| formula | space group | theory | result |
|---|---|---|---|
| Pt₂RbCsFr₂H₄ | Amm2, No. 38 | r2SCAN | cell volume (20 atoms) 529.4 Å³ |
| anti-NiAs-type chromium monohydride | - | revPBE+D3 | unit cell volume 25.60 Å³; number of atoms in the cell 4 |
| In₄Au₂La | Pnma, No. 62 | r2SCAN | volume of the conventional unit cell (28 atoms) 656.9 Å³; volume per atom 23.46 Å³ |
| Ni3PtPd3Al | C2/c | SevenNet-l3i5 (machine-learned potential) | cell volume V 437.4 Å³; number of atoms in the cell 32 |
| InGa₂N₂Sb | Cm, No. 8 | PET-OMat-S (machine-learned potential) | cell volume 213.3 Å³; number of formula units Z 2 |
| L10 PtCo | P4/mmm, No. 123 | EAM (force field) | unit cell volume 25.76 Å³; number of formula units Z 1; volume per atom 12.88 Å³ |
| MnNaKH₆ | I-4m2, No. 119 | LDA | volume of the conventional unit cell (18 atoms) 214.7 Å³ |
| Ni₃Sr₂ | Cmce, No. 64 | LDA | unit-cell volume (20 atoms) 369.3 Å³ |
| Bi₈CoZnRh₂ | I4/mmm, No. 139 | PBEsol | cell volume V 591.6 Å³; number of formula units Z 2; volume per atom 24.65 Å³ |
| Pd₂CoSi₆ | I4/mmm, No. 139 | PET-OMat-S (machine-learned potential) | conventional cell volume (Z = 2) 269.4 Å³ |
| Ge₂ScGaTe₅ | P3m1, No. 156 | rVV10 | unit cell volume (Z = 1) 266.0 Å³ |
| Pt₃NbS₆Se₂ | P3m1, No. 156 | GFN1-xTB (tight binding) | volume of the conventional unit cell (Z = 1) 191.3 Å³ |
| Au₂SrO₄ | I4₁/a, No. 88 | r2SCAN | unit-cell volume 393.4 Å³; number of formula units Z 4 |
| NbS3-I | P-1 | r2SCAN+D4 | conventional cell volume 309.9 Å³; number of atoms in the cell 16 |
| SnGa₂Co₂ | P-3m1, No. 164 | r2SCAN | cell volume (Z = 1) 74.45 Å³ |
| RaCaScSbO6 | F-43m | PBEsol | unit cell volume 540.3 Å³; number of formula units Z 4 |
| RbCsCl₂ | P4/mmm, No. 123 | r2SCAN+rVV10 | volume of the unit cell 126.9 Å³; number of formula units Z 1 |
| Mg2SiGeSe6 | R3 | BLYP | volume of the unit cell (hexagonal axes) 715.5 Å³; number of formula units Z 3 |
| Al₃Cu₂Ni | P4/mmm, No. 123 | PBEsol | conventional cell volume (Z = 1) 74.56 Å³ |
| MgY₂CBr₄ | R-3m, No. 166 | r2SCAN+rVV10 | unit-cell volume (hexagonal axes, Z = 3) 590.9 Å³; volume per atom 24.62 Å³ |
| HfZrNb2O8 | Pm | PBE | conventional cell volume 135.7 Å³; number of formula units Z 1; volume per atom 11.31 Å³ |
| FeGeOS | P212121 | r2SCAN | unit-cell volume 285.9 Å³; number of atoms in the cell 16; volume per atom 17.87 Å³ |
| Ni₉Mn₂Sb | P4/mmm, No. 123 | PBEsol | cell volume 136.2 Å³; number of atoms in the cell 12 |
| Pb₂ZnCdAs₄ | I-4, No. 82 | r2SCAN | volume of the unit cell 452.8 Å³; number of atoms in the cell 16 |
| RhMnSm₂O₆ | P2₁/c, No. 14 | PBE+U | unit cell volume 241.8 Å³; number of formula units Z 2 |
| SnGaAu₃ | P2₁/m, No. 11 | MACE-MPA-0 (machine-learned potential) | unit cell volume 212.2 Å³; number of atoms in the cell 10 |
| PdMnGe | Pnma, No. 62 | r2SCAN | cell volume 185.5 Å³; number of formula units Z 4; volume per atom 15.46 Å³ |
| Fe₂K₂F₁₃ | P-1, No. 2 | r2SCAN | volume of the unit cell 245.6 Å³; number of atoms in the cell 17 |
| Rb2GaAlSn4 | Cc | r2SCAN | cell volume V 985.3 Å³; number of formula units Z 4; volume per atom 30.79 Å³ |
| SnNbS₃Se | P3m1, No. 156 | LDA | unit cell volume (Z = 1) 121.7 Å³ |
| AlGa₃As₂Sb₂ | Pmm2, No. 25 | rev-vdW-DF2 | volume of the conventional unit cell (8 atoms) 215.1 Å³; volume per atom 26.88 Å³ |
| TlCs₃F₆ | R-3c, No. 167 | PBEsol | unit cell volume (hexagonal axes, Z = 6) 1462 Å³; volume per atom 24.36 Å³ |